At the DFT-LDA level, zinc-blende InSb (F-43m) (+1% uniaxial strain along [110]) shows an E(ε) − E(0) of 0.557 meV/atom and a σ_uniaxial (tensile > 0) of 0.571 GPa.

According to r2SCAN+U, ZnMn3O(PO4)3 (P21/m) has a saturation magnetization of 0.19 T.

At the r²SCAN level, MnPt5Sb (P4/mmm) shows an absorptive part of the interband relative permittivity at 3 eV of 14 and an absorptive part of the interband relative permittivity at 5 eV of 6.1.

According to r²SCAN, Cd(NO3)(OH) (P21/c) has a 2p-projected electron count per O site in the occupied bands of 4.7 and a centroid of the occupied O 2p PDOS (E_VBM = 0) of -2.97 eV.